Computed values

Formula & Space group & System & Theory & Remark & Result \\
\hline
cubic Cs2B12Cl12 & Fm-3 & - & r2SCAN+rVV10 & - & energy of formation -1.1 eV per atom \\
monoclinic La2CoRu & P21/m & - & r²SCAN & - & field gradient Vzz (Co) -5.70 ×10²¹ V/m²; field gradient's asymmetry (Co) 0.12; quadrupole coupling size (Co) 57.9 MHz; highest NQR line (Co) 12.4 MHz; field gradient Vzz (Ru) 7.12 ×10²¹ V/m²; field gradient's asymmetry (Ru) 0.91 \\
orthorhombic Nb3Mo & Immm & - & PBEsol+SOC & - & density of states within about 0.2 eV of the Fermi level 0.988 states/eV per atom \\
Pd8ZnSb2 & Immm & - & r²SCAN & - & bulk modulus 152 GPa \\
Zr6N & P-31m & -0.5% uniaxial strain along [11-20] & SevenNet-0 (machine-learned potential) & - & volume 21 Å³ per atom \\
rhombohedral TaHf2C2 & R-3m & - & MACE-MPA-0 (machine-learned potential) & - & volume 14 Å³ per atom \\
tetragonal MgGaAlO4 & P4122 & - & r²SCAN & signs depend on the cell's orientation & electrons' part of the Pockels coefficient (r41) 0.00 pm/V \\
rhombohedral BaTiO3 & R3m & K_Ba & DD-RSH-CAM & - & zero phonon line (electron capture at charge 0) 3.89 eV; relaxation energy (electron capture at charge 0) 1.29 eV; mean phonon energy (electron capture at charge 0) 55 meV; lower bound on the Huang Rhys factor (electron capture at charge 0) 23.5; classical barrier to nonradiative capture (electron capture at charge 0) 1.32 eV; emission peak if radiative (electron capture at charge 0) 2.61 eV \\
monoclinic NbOCl2Br & C2/m & - & r²SCAN & doubtful & hole mass (harmonic mean over directions) 3.227 m_e \\
cubic CrMn2Ni (1 1 0) & Fm-3m & 8.0 Å slab & rMS-RPBEl & doubtful: it includes the strain energy of another functional's geometry & surface energy 1.7 J/m² \\
monoclinic Au2(Se2O5)(SeO3)2 & C2/c & N_O, 8f site, fractional coordinates 0.1, 0.01, 0.5 & r2SCAN with HSE06 band edges & - & zero phonon line (hole capture at charge -1) 2.28 eV; relaxation energy (hole capture at charge -1) 0.65 eV; mean phonon energy (hole capture at charge -1) 60 meV; classical barrier to nonradiative capture (hole capture at charge -1) 1.02 eV; emission peak if radiative (hole capture at charge -1) 1.63 eV; emission width at 300 K (hole capture at charge -1) 0.51 eV \\
monoclinic Na3Co(CO3)(PO4) & P21 & - & r2SCAN+U & without LO-TO splitting & top optical phonon 1538 cm⁻¹ \\
CaFeTi2O6 & P42/nmc & (100) surface, ending in Ca2Fe2O4 over 3 O, from the bulk band edges & r2SCAN+U & - & surface ionization energy 3.5 eV \\
orthorhombic SrGd2O4 (001) deposited on cubic silicon (111) & - & - & r2SCAN+rVV10 & - & shortest distance across 1.73 Å \\
Ni2CuAl3 & Cmmm & at 10 GPa & GGA-PBEsol & without LO-TO splitting & top optical phonon 380 cm⁻¹ \\
tetragonal CuBSe2 (101) deposited on cubic ceria (110) & - & - & r2SCAN+rVV10 & - & work of separation 0.861 J/m²; shortest distance across 1.89 Å; interface dipole 1.42 eV \\